DFT results

## CrLaF₆ (#166)
r2SCAN+U results
total magnetic moment per atom: 0.38 Bohr magnetons per atom

## InLuO₃ (#11)
HSE06 results
calculated E_gap: 3.71 eV